Computed values

Compound & Space group & System & Functional & Remark & Result \\
\hline
Ba₃MgLa₃Se₈ & R3̄m, no. 166 & neutral Se monovacancy (VSe) (6-fold site), 30-atom cell & HSE06 & - & density of states within about 0.4 eV of the Fermi level 0.267 states/eV per atom \\
CoNi₅O₈ & F4̄3m, no. 216 & +2% biaxial strain in the (111) plane & HLE17 & - & density of states within about 0.4 eV of the Fermi level 0.769 states/eV per atom; spin polarisation near the Fermi level 33.27 %; largest spin moment on one atom 2.424 μB \\
niggliite (PtSn) & - & - & HSE06 & - & density of states within about 0.4 eV of the Fermi level 0.314 states/eV per atom \\
MgAl₂Nb₆C₃ & Cm, no. 8 & Cm order with 67% unlike pairs & r2SCAN & - & density of states within about 0.4 eV of the Fermi level 0.362 states/eV per atom \\
AuCuIn₂Sn₄ & P2/m, no. 10 & - & MS-B86bl & - & density of states within about 0.4 eV of the Fermi level 0.432 states/eV per atom \\
AuSn₂Sb₃ & Cc, no. 9 & - & optB88-vdW & - & density of states within about 0.4 eV of the Fermi level 0.193 states/eV per atom \\
PdZrMoSe₆ & Cm, no. 8 & neutral Se monovacancy (VSe) (site 4 of 6), 27-atom cell & OFR2 & - & density of states within about 0.4 eV of the Fermi level 0.339 states/eV per atom \\
V₆B₃C & C2/m, no. 12 & - & PBEsol & - & density of states within about 0.4 eV of the Fermi level 0.526 states/eV per atom; shear modulus (Hill average) 140.3 GPa; Young's modulus (Hill average) 355.5 GPa; highest zone-centre vibration of the computed cell 808.5 cm⁻¹; energy of mixing from V3C2 and V3B2 in the Cmcm structure -73.74 meV/atom; Poisson's ratio (Hill average) 0.267 \\
HfSn₃S₄Se₂Te₂ & Cm, no. 8 & -2.4% biaxial strain in the (001) plane & rev-vdW-DF2 & - & density of states within about 0.4 eV of the Fermi level 0.269 states/eV per atom; energy relative to the unstrained cell 6.299 meV/atom; mean in-plane stress, positive in tension -1.607 GPa \\
CoPtNi & P6̄m2, no. 187 & - & PBEsol & - & density of states within about 0.4 eV of the Fermi level 1.290 states/eV per atom; spin polarisation near the Fermi level -70.82 %; largest spin moment on one atom 1.882 μB; orbital moment of the most magnetic element 0.045 μB \\
WV₃Se₈ & - & neutral vanadium monovacancy (v_V) (site 3 of 3) in a sheet, 36-atom cell & HSE06 & - & density of states within about 0.4 eV of the Fermi level 0.171 states/eV per atom; spin polarisation near the Fermi level -37.42 %; net spin moment of the cell 6 μB; largest spin moment on one atom 1.262 μB \\
C₁₂H₁₂Cl₄AuN₂ & P1̄, no. 2 & - & N12 & doubtful: a missing or small moment may come from starting with too little spin, or none & density of states within about 0.4 eV of the Fermi level 0.119 states/eV per atom \\